* RbVF3 (R-3m, no. 166): r2SCAN+U conventional cell volume (hexagonal axes, Z = 12) 926.4 Å³, volume per atom 15.44 Å³